DFT results

r2SCAN gives the (11-20) facet of SrGeWO6 (P312) (top layer a half-occupied layer of O, then a half-occupied layer of O and O, from the bulk band edges) a surface EA of 5.26 eV.
r2SCAN gives the (110) surface of In2PSb (I-42d) (8.8 Å film) a surface EA of 3.78 eV.
r2SCAN gives the (10-1) facet of Bi5Nb2O12 (C2/m) (top layer O, then O and Bi, from the bulk band edges) a surface EA of 2.62 eV.
PBEsol gives the (100) facet of Rb2MgCl2I2 (I4/mmm) (7.6 Å film) a surface EA of 2.14 eV.
r2SCAN gives the (103) surface of AgBS2 (I-42d) (ending in half a plane of S over Ag, from the bulk band edges) a surface EA of 3.62 eV.
r2SCAN predicts that the (010) surface of Ti(CO3)2 (P21/c) (ending in 2 O over C, from the bulk band edges) has a surface EA of 6.39 eV.
HSE06 gives the (001) facet of ZrP2S8 (P-4n2) (top layer S, then a half-occupied layer of S, P and S, from the bulk band edges) a surface EA of 4.42 eV.
HSE06 gives the (100) facet of zinc-blende BP (F-43m) (top layer a half-occupied layer of P, then B, from the bulk band edges) a surface EA of 4.36 eV.
HSE06 predicts that the (10-11) facet of YLuO3 (R-3) (9.3 Å film) has a surface EA of 1.51 eV.
r2SCAN+rVV10 gives the (01-18) surface of SiAsSe3 (R-3) (ending in Se over Se, As (out of SiAs), Si (out of SiAs), Se, Se and Se, from the bulk band edges) a surface EA of 4.01 eV.
r2SCAN+SOC predicts that the (11-20) surface of HgBiAs (P3m1) (4.1 Å film) has a surface EA of 4.13 eV.
LDA predicts that the (010) facet of SrBiO2Br (P2_1/m) (8.5 Å film) has a surface EA of 2.83 eV.
r2SCAN+rVV10 gives the (010) facet of AgInSeS (Cc) (top layer InSeS, then Ag, from the bulk band edges) a surface EA of 5.16 eV.
HSE06 gives the (110) facet of ordered In0.5Al0.5N (Pmc2_1) (top layer InAlN2, then InAlN2, from the bulk band edges) a surface EA of 3.38 eV.
r2SCAN predicts that the (100) facet of Zn2Ti3O8 (C2/m) (top layer Zn, then 4 O, from the bulk band edges) has a surface EA of 4.17 eV.
PBEsol gives the (100) facet of ordered In0.75Ga0.25P (I-42m) (11.5 Å film) a surface EA of 4.03 eV.
HSE06 predicts that the (001) surface of CuCrSnS4 (Imma) (ending in 2 S over 2 Sn, from the bulk band edges) has a surface EA of 4.72 eV.
HSE06 predicts that the (010) facet of RbSb2(PO4)(SO4)2 (P-1) (top layer a half-occupied layer of O, then a half-occupied layer of O and OS, from the bulk band edges) has a surface EA of 2.80 eV.
HSE06 predicts that a (110) slab of Sr2AuBi (about 8 Å thick, with As for the outermost Bi) has an EA of 2.60 eV.
r2SCAN gives the (101) facet of ordered Hf0.5Ti0.5O2 (I4_1/a) (top layer O, then Hf, from the bulk band edges) a surface EA of 2.67 eV.
r2SCAN+rVV10 predicts that the (010) facet of C14H28Cu2O20 (P-1) (top layer H (out of HO), then H, H (out of H2O), HO (out of H2O), O (out of HO) and H, from the bulk band edges) has a surface EA of 3.98 eV.
HSE06 predicts that a neutral tellurium-site vacancy in a sheet of TeAsCl (36-atom cell) (remark: doubtful) has an EA of 4.77 eV.
HSE06 predicts that the (111) facet of rock-salt MnTe (top layer a half-occupied layer of Mn, then Te, from the bulk band edges) has a surface EA of 4.67 eV.
HSE06 predicts that the (001) facet of Na2ZnV2O7 (P-42_1m) (top layer 2 Na, then 2 O, from the bulk band edges) has a surface EA of 1.65 eV.
r2SCAN+U+rVV10 gives the (01-1) facet of CoSeO4·5H2O (P-1) (top layer H (out of OH3), then H (out of OH), O, a half-occupied layer of O, H, H, a half-occupied layer of O, O (out of OH), SeH, OH2 (out of OH3) and H, from the bulk band edges) a surface EA of 2.90 eV.
r2SCAN+rVV10 predicts that the (100) surface of C11H18CdO10 (P-1) (ending in O over H (out of CH2O), O, CH (out of CH2O), HO (out of CH2O), CHO (out of CH2O) and H, from the bulk band edges) has a surface EA of 1.87 eV.
r2SCAN+rVV10 predicts that the (331) facet of Rb2SnCl6 (Fm-3m) (top layer 2 Cl (out of RbCl3), then RbCl (out of RbCl3) and Sn, from the bulk band edges) has a surface EA of 4.65 eV.
r2SCAN gives the (20-1) facet of Sr2Cu(AsO4)2 (C2/m) (top layer Sr, then O, from the bulk band edges) a surface EA of 3.27 eV.
r2SCAN+D3(BJ) predicts that a sheet of CdBr2 (two layers, turned 180°, Br over Br) has an EA of 3.81 eV.
HSE06 gives the (0001) facet of SrCa2P2 (P-3m1) (top layer Ca, then P, from the bulk band edges) a surface EA of 0.80 eV.
HSE06 gives the (01-12) facet of Mg2CoCr3S8 (R-3m) (top layer a half-occupied layer of Cr, then 2 S, from the bulk band edges) a surface EA of 4.78 eV.
LDA gives the (010) facet of NaC (Immm) (8.1 Å film) a surface EA of 2.26 eV.